r2SCAN gives SrOs2O7 [I4/mmm] a unit cell volume of 243.4 Å³ and a number of atoms in the cell of 20.

r2SCAN gives orthorhombic Cu6 Sc1 Zn6 [Immm] a unit-cell volume (26 atoms) of 350.7 Å³.